Simulation summary

Compound & Symmetry & Theory & Shifted height of the branch point above the valence-band top [eV] \\
\hline
rhombohedral Cd2Sr2SbAsF2 & R3m, #160 & derived from HSE06 and from an estimate of the branch point (r2SCAN+rVV10) & -0.4 \\